GGA-PBEsol predicts that Ga-site Ag (AgGa) in tetragonal Ga<sub>2</sub>S<sub>2</sub>Te (No. 109) (1 out of 12) has a substitutional energy of 2.44 eV.

r²SCAN predicts that trigonal ScCu<sub>2</sub>P<sub>2</sub> (No. 164) has a lightness (L*) of 65, an a* value of 3, a b* (CIELAB color) of 0.00 and a CIELAB chroma of 3.

r2SCAN+rVV10 predicts that Tl3GdBr6 (No. 14) has a mean atoms-in-molecules (AIM) charge on Tl of 0.70 e, a mean atoms-in-molecules (AIM) charge on Gd of 2.00 e and a mean atoms-in-molecules (AIM) charge on Br of -0.68 e.

r²SCAN predicts that orthorhombic Ba<sub>2</sub>Ag<sub>5</sub>Sn<sub>3</sub> (No. 72) has a DOS at E<sub>F</sub> with SOC of 0.43 per eV per atom.

r2SCAN+SOC predicts that rhombohedral Fe<sub>3</sub>Co<sub>4</sub> (No. 160) has a magneto-crystalline anisotropy energy density K<sub>MCA</sub> of -0.29 MJ/m³, a magnetocrystalline energy of -0.021 meV per magnetic atom and a magnetic polarization J (spin only) of 2.36 T.

r2SCAN+rVV10 predicts that triclinic C<sub>18</sub>H<sub>24</sub>CuN<sub>12</sub>O<sub>10</sub>V<sub>2</sub> (No. 2) has an effective valence band density of states (300 K) of 4.7e+20 cm⁻³, an energy offset ΔE to the next same-spin valence band of 0.18 eV and a separation of the valence-band edges of the two spin channels of 0.21 eV.

r²SCAN predicts that La3Cu2In3 (P-62m) has a mean atomic volume of 26.2 Å³ per atom.

HSE gives the perovskite BaZrS<sub>3</sub> (010) surface (BaS-terminated, with S beneath, from the bulk band edges) a surface electron affinity (EA) of 2.76 eV.

isotropic Eliashberg theory in r2SCAN predicts that orthorhombic Ni<sub>3</sub>As<sub>2</sub> (No. 72) has an isotropic Eliashberg T<sub>c</sub> (r2SCAN, SOC-corrected where applicable) of 0.2 K.

HSE06+BSE predicts that C2H6Hg (P21/c) (+3.38% shear strain between [001] and [010]) has a lowest direct exciton binding energy of 1.338 eV, an E<sub>opt</sub> (first bright exciton) of 4.540 eV and a refractive index n at 589 nm with electron-hole interaction of 1.899.

r²SCAN predicts that a neutral missing Al atom (VAl) in rhombohedral Sc<sub>4</sub>PtCu<sub>2</sub>Al (No. 166) (aluminum chemical potential at its upper limit) has a defect formation energy of 1.80 eV.

r²SCAN predicts that Cu3FeSe4 (P-43m) has a magnetization M of 0.38 Bohr magnetons per atom.

r2SCAN+rVV10 gives a random solid solution of Nb(Se<sub>0.25</sub>S<sub>0.75</sub>)<sub>2</sub> (No. 194) a mean absolute spin magnetic moment within Nb atomic spheres of 0.42 μ_B.

GGA-PBEsol gives tetragonal Pd<sub>3</sub>Zn<sub>2</sub>In (No. 123) ([100] axis strained uniaxially by -3.6%) a calculated electronic band gap of 0.00 eV.

r2SCAN+rVV10 predicts that NiCrTe2 (P21/c) has a calculated electronic band gap of 0.00 eV.

HSE predicts that rhombohedral SrIn<sub>2</sub>PbCl<sub>6</sub> (No. 146) (constrained to the CaIn<sub>2</sub>PbCl<sub>6</sub> lattice) has a calculated E<sub>g</sub>^dir of 3.982 eV.

r2SCAN shifted to the HSE06 gap gives Co2Sn3Te3 (R-3) a static index of refraction (electronic only) of 4.39, an optical permittivity ε<sub>opt</sub> of 19.3, a 589 nm refractive index of 5.61, an optical birefringence (λ → ∞) of 0.034, an optical anisotropy Δn (589 nm) of 0.080 and a direct optical absorption onset E<sub>onset</sub> at 1 μm⁻¹ of 1.19 eV.

r²SCAN predicts that cubic NbCd<sub>3</sub> (No. 221) has a modulus of elasticity in shear of 52.9 GPa, a Young's modulus of 136 GPa, a Poisson's ratio ν of 0.28, a mass density of 9.16 g/cm3, a bulk modulus −V(∂P/∂V) of 105 GPa and a universal anisotropy index A^U of 0.48.

r2SCAN+D3(BJ) predicts that rhombohedral Ca<sub>2</sub>AsPS<sub>6</sub> (No. 146) ((0001) plane strained biaxially by -1%) has an energy difference ΔE with respect to the unstrained lattice of 1.410 meV per atom and a mean in-plane stress (negative in compression) of -0.951 GPa.

r²SCAN gives TbCo2Si2 (No. 139) an electron-phonon coupling strength of 0.18, a share of the total EPC constant due to the three lowest-frequency phonon branches of 28 %, a critical temperature for superconductivity with the 4f electrons treated as nonmagnetic of 0.00 K, a superconducting critical temperature T<sub>c</sub> in anisotropic theory with 4f magnetism ignored of 0.00 K, a Sommerfeld constant γ including the electron-phonon factor (1 + λ) of 5.9 mJ/(K² mol of formula units) and a N_↑(E<sub>F</sub>) + N_↓(E<sub>F</sub>) of 0.43 per eV per atom.

PBE0 predicts that triclinic Ba<sub>23</sub>Sr<sub>6</sub>BeO<sub>30</sub> (No. 1) has a mean atomic volume of 20.2 Å³ per atom.

HSE gives tetragonal AcHg<sub>2</sub>F<sub>8</sub> (No. 97) a calculated spin-resolved band gap (one channel) of 4.90 eV.

GGA-PBEsol gives tetragonal LaPd<sub>5</sub>Al<sub>2</sub> (No. 139) a mean atomic volume of 16.1 Å³ per atom.

r²SCAN predicts that trigonal Mn<sub>3</sub>Al<sub>2</sub>Te<sub>6</sub> (No. 163) has a modulus of elasticity in shear of 15 GPa and a Young's modulus of 40 GPa.

r²SCAN predicts that the (001) surface of TiIrPtAl (I-4m2) (ending in half a plane of TiAl over IrPt) has a Δz of surface Ti (positive away from the slab center) of -0.40 Å and a Δz of surface Al (positive away from the slab center) of -0.36 Å.

r2SCAN+rVV10 predicts that trigonal CsAgPdCl<sub>6</sub> (No. 149) has an energy above the convex hull of 93 meV per atom, an E<sub>coh</sub> of 2.82 eV/atom and a mass density of 3.25 g/cm3.

r2SCAN+SOC predicts that hole transport in cubic Mg<sub>2</sub>SiO<sub>4</sub> (No. 227) has a 900 K Seebeck coefficient when doped to 1e+18 carriers per cubic centimeter of 935 uV/K, a 900 K Seebeck coefficient when doped to 1e+19 carriers per cubic centimeter of 737 uV/K, a 900 K Seebeck coefficient when doped to 1e+20 carriers per cubic centimeter of 538 uV/K and a 900 K Seebeck coefficient when doped to 1e+21 carriers per cubic centimeter of 340 uV/K.

rSCAN gives cubic Ag<sub>3</sub>BiSe<sub>4</sub> (No. 215) an E<sub>form</sub> of -0.10 eV/atom.

r2SCAN+rVV10 predicts that monoclinic K<sub>2</sub>AgIn<sub>3</sub>Se<sub>6</sub> (No. 15) has an energy above the convex hull of 0.0 meV per atom, an E<sub>coh</sub> of 3.34 eV/atom and a mass density of 4.65 g/cm3.

r2SCAN+SOC gives triclinic ordered Ge<sub>0.1875</sub>Si<sub>0.8125</sub> (No. 1) (remark: The undoped crystal's own electrons and holes change the coefficient by 10 μV/K or more up to 10¹⁹ per cm³ at 900 K, and the second set's often at heavier doping and lower temperature too. Those values hang on the gap, and on giving electrons and holes the same relaxation time. r2SCAN usually makes a gap too narrow. HSE06 gives these bands a gap of 1.06 eV) an intrinsic carrier concentration at 600 K of 6.4e+16 cm⁻³ and an intrinsic carrier concentration at 900 K of 1.3e+18 cm⁻³.

r2SCAN+rVV10 with HSE06 band edges predicts that LiCl(100) on CuCrO<sub>2</sub>(1-102) has a valence band offset E<sub>v</sub>(LiCl) − E<sub>v</sub>(CuCrO<sub>2</sub>) of -2.60 eV and a conduction band offset E<sub>c</sub>(LiCl) − E<sub>c</sub>(CuCrO<sub>2</sub>) of 2.03 eV.

HSE gives rhombohedral SnGe<sub>6</sub>C (No. 160) a density of electronic states g(E) within roughly 0.2 eV on either side of the Fermi level of 0.027 states/eV per atom.